DFT results

DFT (r2SCAN) run on iridium(III) fluoride (IrF3) in No. 167 finished: isochoric heat capacity (50 K) = 14.4 J/(mol K), isochoric heat capacity (100 K) = 35.6 J/(mol K), isochoric heat capacity (200 K) = 64.4 J/(mol K), isochoric heat capacity (298 K) = 79.2 J/(mol K), isochoric heat capacity (600 K) = 93.6 J/(mol K), isochoric heat capacity (1000 K) = 97.6 J/(mol K)
r2SCAN+rVV10 run on kaolinite Al2H4O9Si2 finished: isochoric heat capacity (50 K) = 17 J/(mol K), isochoric heat capacity (100 K) = 66 J/(mol K), isochoric heat capacity (200 K) = 168 J/(mol K), isochoric heat capacity (298 K) = 238 J/(mol K), isochoric heat capacity (600 K) = 333 J/(mol K), isochoric heat capacity (1000 K) = 372 J/(mol K); vs experiment: heat capacity = 58.618 cal/(mol K) (kaolinite, 298 K)
DFT (r2SCAN) run on elemental manganese (Mn) in No. 217 finished: isochoric heat capacity (50 K) = 6.0 J/(mol K), isochoric heat capacity (100 K) = 15.3 J/(mol K), isochoric heat capacity (200 K) = 21.7 J/(mol K), isochoric heat capacity (298 K) = 23.4 J/(mol K), isochoric heat capacity (600 K) = 24.5 J/(mol K), isochoric heat capacity (1000 K) = 24.8 J/(mol K); vs experiment: heat capacity = 6.29 cal/(mol K) (α, 298.16 K)
DFT (r2SCAN) run on bismuth orthoniobate (BiNbO4) in No. 15 finished: isochoric heat capacity (50 K) = 27.0 J/(mol K), isochoric heat capacity (100 K) = 57.6 J/(mol K), isochoric heat capacity (200 K) = 98.4 J/(mol K), isochoric heat capacity (298 K) = 118.8 J/(mol K), isochoric heat capacity (600 K) = 139.8 J/(mol K), isochoric heat capacity (1000 K) = 145.8 J/(mol K); vs experiment: BiNbO4 (phase not stated): heat capacity = 121.3 J/(mol K) (298.15 K)
r2SCAN+U run on huntite-type neodymium iron borate (NdFe3(BO3)4) finished: isochoric heat capacity (50 K) = 38 J/(mol K), isochoric heat capacity (100 K) = 118 J/(mol K), isochoric heat capacity (200 K) = 242 J/(mol K), isochoric heat capacity (298 K) = 316 J/(mol K), isochoric heat capacity (600 K) = 424 J/(mol K), isochoric heat capacity (1000 K) = 468 J/(mol K)
DFT (r2SCAN) run on Ho2S3 in Pnma finished: isochoric heat capacity (50 K) = 31.5 J/(mol K), isochoric heat capacity (100 K) = 71.0 J/(mol K), isochoric heat capacity (200 K) = 105.0 J/(mol K), isochoric heat capacity (298 K) = 115.0 J/(mol K), isochoric heat capacity (600 K) = 122.0 J/(mol K), isochoric heat capacity (1000 K) = 124.0 J/(mol K)
DFT (r2SCAN) run on trisilver arsenate (Ag3AsO4) in No. 161 finished: isochoric heat capacity (50 K) = 66.4 J/(mol K), isochoric heat capacity (100 K) = 104.0 J/(mol K), isochoric heat capacity (200 K) = 143.2 J/(mol K), isochoric heat capacity (298 K) = 164.0 J/(mol K), isochoric heat capacity (600 K) = 188.0 J/(mol K), isochoric heat capacity (1000 K) = 195.2 J/(mol K); vs experiment: Ag3AsO4 (P-43n): heat capacity = 173.86 J/(mol K) (298.15 K)
r2SCAN+U run on Na2TiCl4 in Pbam finished: isochoric heat capacity (50 K) = 53.2 J/(mol K), isochoric heat capacity (100 K) = 115.5 J/(mol K), isochoric heat capacity (200 K) = 155.4 J/(mol K), isochoric heat capacity (298 K) = 165.2 J/(mol K), isochoric heat capacity (600 K) = 172.2 J/(mol K), isochoric heat capacity (1000 K) = 173.6 J/(mol K)
DFT (r2SCAN) run on AgCoS2 in No. 194 finished: isochoric heat capacity (50 K) = 22.0 J/(mol K), isochoric heat capacity (100 K) = 43.6 J/(mol K), isochoric heat capacity (200 K) = 74.8 J/(mol K), isochoric heat capacity (298 K) = 86.8 J/(mol K), isochoric heat capacity (600 K) = 96.4 J/(mol K), isochoric heat capacity (1000 K) = 98.4 J/(mol K)
r2SCAN+U run on HfNi2O6Sn in No. 146 finished: isochoric heat capacity (50 K) = 23 J/(mol K), isochoric heat capacity (100 K) = 73 J/(mol K), isochoric heat capacity (200 K) = 152 J/(mol K), isochoric heat capacity (298 K) = 192 J/(mol K), isochoric heat capacity (600 K) = 232 J/(mol K), isochoric heat capacity (1000 K) = 243 J/(mol K)
r2SCAN+rVV10 run on SSe2 in No. 5 finished: isochoric heat capacity (50 K) = 29.1 J/(mol K), isochoric heat capacity (100 K) = 48.6 J/(mol K), isochoric heat capacity (200 K) = 64.8 J/(mol K), isochoric heat capacity (298 K) = 69.9 J/(mol K), isochoric heat capacity (600 K) = 73.5 J/(mol K), isochoric heat capacity (1000 K) = 74.4 J/(mol K)
r2SCAN+rVV10 run on CuAu-ordered GaInSb2 finished: isochoric heat capacity (50 K) = 41.2 J/(mol K), isochoric heat capacity (100 K) = 72.8 J/(mol K), isochoric heat capacity (200 K) = 91.2 J/(mol K), isochoric heat capacity (298 K) = 96.0 J/(mol K), isochoric heat capacity (600 K) = 98.8 J/(mol K), isochoric heat capacity (1000 K) = 99.6 J/(mol K)
DFT (r2SCAN) run on Br2Li5N in No. 71 finished: isochoric heat capacity (50 K) = 42.4 J/(mol K), isochoric heat capacity (100 K) = 84.8 J/(mol K), isochoric heat capacity (200 K) = 137.6 J/(mol K), isochoric heat capacity (298 K) = 164.0 J/(mol K), isochoric heat capacity (600 K) = 188.8 J/(mol K), isochoric heat capacity (1000 K) = 195.2 J/(mol K)
DFT (r2SCAN) run on AgSeO4 in C2/c finished: isochoric heat capacity (50 K) = 30.0 J/(mol K), isochoric heat capacity (100 K) = 57.6 J/(mol K), isochoric heat capacity (200 K) = 91.8 J/(mol K), isochoric heat capacity (298 K) = 112.2 J/(mol K), isochoric heat capacity (600 K) = 136.8 J/(mol K), isochoric heat capacity (1000 K) = 144.6 J/(mol K)
DFT (r2SCAN) run on Ag2BaS4V in No. 23 finished: isochoric heat capacity (50 K) = 82.4 J/(mol K), isochoric heat capacity (100 K) = 131.2 J/(mol K), isochoric heat capacity (200 K) = 172.0 J/(mol K), isochoric heat capacity (298 K) = 185.6 J/(mol K), isochoric heat capacity (600 K) = 196.0 J/(mol K), isochoric heat capacity (1000 K) = 198.4 J/(mol K)
r2SCAN+rVV10 run on Na8As2Se in C2/m finished: isochoric heat capacity (50 K) = 102 J/(mol K), isochoric heat capacity (100 K) = 197 J/(mol K), isochoric heat capacity (200 K) = 251 J/(mol K), isochoric heat capacity (298 K) = 263 J/(mol K), isochoric heat capacity (600 K) = 272 J/(mol K), isochoric heat capacity (1000 K) = 273 J/(mol K)
DFT (r2SCAN) run on F3KOTe in No. 86 finished: isochoric heat capacity (50 K) = 37.8 J/(mol K), isochoric heat capacity (100 K) = 74.4 J/(mol K), isochoric heat capacity (200 K) = 111.6 J/(mol K), isochoric heat capacity (298 K) = 128.4 J/(mol K), isochoric heat capacity (600 K) = 143.4 J/(mol K), isochoric heat capacity (1000 K) = 147.0 J/(mol K)
r2SCAN+rVV10 run on AgAlTe2 in Pmn21 finished: isochoric heat capacity (50 K) = 45.6 J/(mol K), isochoric heat capacity (100 K) = 71.2 J/(mol K), isochoric heat capacity (200 K) = 89.2 J/(mol K), isochoric heat capacity (298 K) = 94.4 J/(mol K), isochoric heat capacity (600 K) = 98.4 J/(mol K), isochoric heat capacity (1000 K) = 99.2 J/(mol K)
r2SCAN+U run on Ba3MgMo2O9 in No. 5 finished: isochoric heat capacity (50 K) = 54 J/(mol K), isochoric heat capacity (100 K) = 140 J/(mol K), isochoric heat capacity (200 K) = 250 J/(mol K), isochoric heat capacity (298 K) = 302 J/(mol K), isochoric heat capacity (600 K) = 352 J/(mol K), isochoric heat capacity (1000 K) = 366 J/(mol K)
DFT (r2SCAN) run on Cu2HfMnS4 in No. 121 finished: isochoric heat capacity (50 K) = 64.0 J/(mol K), isochoric heat capacity (100 K) = 113.6 J/(mol K), isochoric heat capacity (200 K) = 164.8 J/(mol K), isochoric heat capacity (298 K) = 181.6 J/(mol K), isochoric heat capacity (600 K) = 195.2 J/(mol K), isochoric heat capacity (1000 K) = 197.6 J/(mol K)
r2SCAN+U run on MgNiGeO4 in Imma finished: isochoric heat capacity (50 K) = 8.4 J/(mol K), isochoric heat capacity (100 K) = 37.8 J/(mol K), isochoric heat capacity (200 K) = 94.5 J/(mol K), isochoric heat capacity (298 K) = 126.0 J/(mol K), isochoric heat capacity (600 K) = 159.6 J/(mol K), isochoric heat capacity (1000 K) = 168.7 J/(mol K)
r2SCAN+U run on AgCrF2O2 in No. 11 finished: isochoric heat capacity (50 K) = 28.2 J/(mol K), isochoric heat capacity (100 K) = 61.2 J/(mol K), isochoric heat capacity (200 K) = 102.0 J/(mol K), isochoric heat capacity (298 K) = 121.8 J/(mol K), isochoric heat capacity (600 K) = 141.0 J/(mol K), isochoric heat capacity (1000 K) = 146.4 J/(mol K)
r2SCAN+U run on cobalt manganite (CoMn2O4) in No. 141 finished: isochoric heat capacity (50 K) = 13.3 J/(mol K), isochoric heat capacity (100 K) = 48.3 J/(mol K), isochoric heat capacity (200 K) = 103.6 J/(mol K), isochoric heat capacity (298 K) = 133.0 J/(mol K), isochoric heat capacity (600 K) = 162.4 J/(mol K), isochoric heat capacity (1000 K) = 170.1 J/(mol K)
DFT (r2SCAN) run on B2CaGeO6 in No. 148 finished: isochoric heat capacity (50 K) = 12 J/(mol K), isochoric heat capacity (100 K) = 49 J/(mol K), isochoric heat capacity (200 K) = 112 J/(mol K), isochoric heat capacity (298 K) = 152 J/(mol K), isochoric heat capacity (600 K) = 209 J/(mol K), isochoric heat capacity (1000 K) = 232 J/(mol K)